Simulation summary

formula & space group & functional & result \\
\hline
rock-salt scandium monosulfide & Fm-3m, cubic & DFT (PBEsol) & cell volume 136.3 Å³; number of atoms in the cell 8 \\
ZrCu2Ga2 & I4/mmm, tetragonal & DFT (LDA) & cell volume V (Z = 2) 147.0 Å³ \\
K2ZrWO6 & P4/mmm, tetragonal & PET-MAD-S 1.6 (machine-learned potential) & cell volume (Z = 1) 133.4 Å³; volume per atom 13.34 Å³ \\
CuBeGaSe3 & Cm, monoclinic & hybrid DFT (HSE06) & cell volume V 244.1 Å³; number of atoms in the cell 12; volume per atom 20.34 Å³ \\